[DFT (PBEsol)] cubic intermetallic Zr₆CuIn [Pm3̄, cubic]: lowest ω_opt(Γ) (< 0 if imaginary) = 106.5 cm⁻¹, λ = 0.629, electronic mean free path ℓ at 300 K = 4.800 nm
[MACE-MPA-0 (machine-learned potential)] rhombohedral indium lutetium aluminum sulfide (In₂LuAlS₆) [R3, rhombohedral]: lowest ω_opt(Γ) (< 0 if imaginary) = 70.80 cm⁻¹
[DFT (PBEsol)] monoclinic sodium iron titanium sulfide (NaFeTiS₄) [Cm, monoclinic], at p = 2.5 GPa: lowest ω_opt(Γ) (< 0 if imaginary) = 93.99 cm⁻¹
[PET-OMAD-S (machine-learned potential)] Ga7P2AsSb4 [R3m]: lowest ω_opt(Γ) (< 0 if imaginary) = 27.64 cm⁻¹, mean κ_lat (T = 300 K) = 12.74 W m-1 K-1, κL perpendicular to c at 300 K = 13.64 W m-1 K-1, c-axis κ_lat at 300 K = 10.94 W m-1 K-1, average κL at 300 K (isotopically pure) = 12.94 W m-1 K-1
[DFT (PBEsol)] tetragonal strontium calcium sulfide (SrCaS₄) [P4/nbm, tetragonal]: lowest ω_opt(Γ) (< 0 if imaginary) = 62.40 cm⁻¹, energy at which optical absorption first reaches 10 per micrometre = 2.714 eV, R(589 nm) = 23.95 %, index of refraction n for 589 nm light = 2.915, 589 nm extinction coefficient = 0.064, index of refraction n for 193 nm light = 2.171
[SevenNet-l3i5 (machine-learned potential)] tetragonal LaPtGe₂Si [I4mm, tetragonal]: lowest ω_opt(Γ) (< 0 if imaginary) = 68.77 cm⁻¹
[PET-OMat-S (machine-learned potential)] indium vanadate-III, sheared by +2.25% between the [010] and [001] axes: lowest ω_opt(Γ) (< 0 if imaginary) = 101.1 cm⁻¹
[r2SCAN+D3(BJ)] trigonal InGaSeTe [P3m1, trigonal], biaxially strained by -0.5% in the (0001) plane: lowest ω_opt(Γ) (< 0 if imaginary) = 16.03 cm⁻¹
[DFT (PBEsol)] orthorhombic intermetallic ScV₅ [Cmmm, orthorhombic], lattice parameters set to ScMo₅ values: lowest ω_opt(Γ) (< 0 if imaginary) = 69.41 cm⁻¹
[PET-OMAD-S (machine-learned potential)] orthorhombic Li₃Ti₃Ir₃SnSi₂ [Imm2, orthorhombic], +2.25% biaxial strain in (100), no Poisson relaxation: lowest ω_opt(Γ) (< 0 if imaginary) = 81.22 cm⁻¹
[DFT (PBEsol)] HfZr3Zn2 [P4mm]: lowest ω_opt(Γ) (< 0 if imaginary) = 74.22 cm⁻¹
[DFT (PBEsol)] orthorhombic BaAg₂SiSe₄ [I222, orthorhombic]: lowest ω_opt(Γ) (< 0 if imaginary) = 29.08 cm⁻¹
[DFT (r2SCAN)] triclinic CsGeSe₃ [P1̄, triclinic], lattice parameters set to CsSnSe₃ values: lowest ω_opt(Γ) (< 0 if imaginary) = 28.52 cm⁻¹, direction-averaged optical dielectric constant = 5.240, directionally averaged long-wavelength refractive index = 2.289
[PET-OMat-S (machine-learned potential)] tetragonal intermetallic NbNi₂Al₃ [P4/mmm, tetragonal]: lowest ω_opt(Γ) (< 0 if imaginary) = 123.7 cm⁻¹
[hybrid DFT (HSE06)] tetragonal intermetallic FeCoNi₂ [P4/mmm, tetragonal], biaxially strained by +1% in the (001) plane: lowest ω_opt(Γ) (< 0 if imaginary) = 196.8 cm⁻¹
[DFT (r2SCAN)] cubic molybdenum aluminum germanide (Mo₆AlGe) [Pm3̄, cubic]: lowest ω_opt(Γ) (< 0 if imaginary) = 145.1 cm⁻¹
[DFT (r2SCAN)] monoclinic In₂AlGaAs₂Sb₂ [Pm, monoclinic], +3% biaxial strain in (001), no Poisson relaxation: lowest ω_opt(Γ) (< 0 if imaginary) = 47.30 cm⁻¹
[hybrid DFT (HSE06)] tetragonal niobium germanide (Nb₂Ge₃) [I4/mmm, tetragonal]: lowest ω_opt(Γ) (< 0 if imaginary) = 103.8 cm⁻¹
[DFT (PBEsol)] monoclinic Ge₃Se₂Te [C2/c, monoclinic]: lowest ω_opt(Γ) (< 0 if imaginary) = -86.07 cm⁻¹
[SevenNet-l3i5+D3(BJ) (machine-learned potential)] dehydroxylated pyrophyllite (Al₂Si₄O₁₁) [P1̄, triclinic], under uniaxial strain of -0.75% in the [010] direction: lowest ω_opt(Γ) (< 0 if imaginary) = 52.91 cm⁻¹
[PET-MAD-S 1.6 (machine-learned potential)] hexagonal ditungsten nitride [P6₃/mmc, hexagonal], +4.5% biaxial strain in (101̄0), no Poisson relaxation: lowest ω_opt(Γ) (< 0 if imaginary) = 71.34 cm⁻¹
[DFT (PBEsol)] tetragonal manganese aluminum carbide (Mn₄AlC) [I422, tetragonal]: lowest ω_opt(Γ) (< 0 if imaginary) = 112.2 cm⁻¹
[DFT (LDA)] hexagonal intermetallic CuIn [P6₃/mmc, hexagonal], ε = +3% along [11̄00], all other strain components zero: lowest ω_opt(Γ) (< 0 if imaginary) = 103.8 cm⁻¹
[BEEF-vdW] rhombohedral Bi [R-3m], -1.5% uniaxial strain along [1-100]: lowest ω_opt(Γ) (< 0 if imaginary) = 82.44 cm⁻¹
[DFT (PBEsol)] MgTa2O6 [Imm2]: lowest ω_opt(Γ) (< 0 if imaginary) = 91.85 cm⁻¹
[DFT (r2SCAN)] rhombohedral HgGeSb₂ [R3̄m, rhombohedral]: lowest ω_opt(Γ) (< 0 if imaginary) = 72.97 cm⁻¹
[DFT (r2SCAN)] monoclinic tin carbide (Sn₇C) [Pm, monoclinic], sheared by +3.6% between the [001] and [010] axes: lowest ω_opt(Γ) (< 0 if imaginary) = 27.08 cm⁻¹
[vdW-DF3-opt1] zinc blende gallium(III) arsenide [F4̄3m, cubic], sheared by +2.25% between the [110] and [001] axes: lowest ω_opt(Γ) (< 0 if imaginary) = 258.4 cm⁻¹
[PET-MAD-S 1.6+D3(BJ) (machine-learned potential)] trigonal Cr₂S₃Se [P3m1, trigonal], at p = 6 GPa: lowest ω_opt(Γ) (< 0 if imaginary) = 56.70 cm⁻¹
[DFT (r2SCAN)] rhombohedral MgMnC₂O₆ [R3̄, rhombohedral], -1.5% biaxial strain in (101̄0), no Poisson relaxation: lowest ω_opt(Γ) (< 0 if imaginary) = 176.4 cm⁻¹
[DFT (r2SCAN)] tetragonal AgCu₂SbS₄ [I4̄2m, tetragonal]: lowest ω_opt(Γ) (< 0 if imaginary) = 40.76 cm⁻¹
[PET-OMat-S (machine-learned potential)] PdNi5 [P-6m2]: lowest ω_opt(Γ) (< 0 if imaginary) = 56.16 cm⁻¹